DFT results

| Compound | Space group | Theory | Modulus of rigidity [GPa] | Modulus of elasticity in tension [GPa] |
|---|---|---|---|---|
| HfPd5 | Cmmm | r²SCAN | 74 | 195 |